First-principles data

Ag2SiTe3 (Imm2) by PBEsol -> conventional cell volume 353.5 Å³, number of atoms in the cell 12
Rh4NiCu5 (P3m1) by r2SCAN -> conventional cell volume (10 atoms) 125.5 Å³
AuAg3 (R-3m) by PBEsol -> conventional cell volume (hexagonal axes) 200.5 Å³, number of atoms in the cell 12
AgLiO (I4/mmm) by r2SCAN -> conventional cell volume (Z = 8) 317.0 Å³
Ru (Fm-3m) by PBE -> conventional cell volume (4 atoms) 55.32 Å³, volume per atom 13.83 Å³
Ag2CuGa3Y3 (P-62m) by PBEsol -> conventional cell volume (Z = 1) 176.2 Å³, volume per atom 19.58 Å³
Cu4S3Se3Zr2 (Cm) by PET-OMat-S+D3(BJ) (machine-learned potential) -> conventional cell volume 456.6 Å³, number of atoms in the cell 24
Cu3W (P21) by r2SCAN -> conventional cell volume 612.5 Å³, number of atoms in the cell 48, volume per atom 12.76 Å³
KTlO (R-3m) by r2SCAN+rVV10 -> conventional cell volume (hexagonal axes, 18 atoms) 405.0 Å³, volume per atom 22.50 Å³
Cr3Cs2O12Zr (R32) by r2SCAN -> conventional cell volume (hexagonal axes) 948.2 Å³, number of atoms in the cell 54
Hf2SbTi (P4/mmm) by PBEsol -> conventional cell volume (4 atoms) 79.78 Å³, volume per atom 19.94 Å³
Pt3Sc (P63/mmc) by r2SCAN -> conventional cell volume (Z = 4) 253.0 Å³, volume per atom 15.81 Å³
As3Cd2SbSi2 (C2) by r2SCAN+rVV10 -> conventional cell volume 402.2 Å³, number of atoms in the cell 16
SSnSr3 (Pm-3m) by r2SCAN -> conventional cell volume 179.5 Å³, number of formula units Z 1
Al4AsN3 (Pmm2) by MS0 -> conventional cell volume 101.1 Å³, number of atoms in the cell 8, volume per atom 12.64 Å³
PtSe4V (P2/m) by PBE+D3(BJ) -> conventional cell volume 120.2 Å³, number of atoms in the cell 6